- NaLaTe$_2$ in R3m, no. 160: PET-MAD-S 1.6 (machine-learned potential) lowest optical phonon at the zone centre (negative if imaginary) 77.19 cm⁻¹, mean lattice thermal conductivity at 300 K 1.434 W/(m K), lattice thermal conductivity across the c axis at 300 K 1.692 W/(m K), lattice thermal conductivity along the c axis at 300 K 0.919 W/(m K), mean lattice thermal conductivity at 300 K with a single isotope of each element 1.441 W/(m K)
- SrPd$_2$P$_2$ in P4/mmm, no. 123: HSE lowest optical phonon at the zone centre (negative if imaginary) 101.0 cm⁻¹
- Ti2WIn in P4/mmm: optB88-vdW lowest optical phonon at the zone centre (negative if imaginary) 113.8 cm⁻¹
- Mo$_4$Pt$_3$Ir in Cmm2, no. 35: GGA-PBEsol lowest optical phonon at the zone centre (negative if imaginary) 106.7 cm⁻¹, electron-phonon coupling constant λ 0.337, electrons' mean free path at 300 K 8.510 nm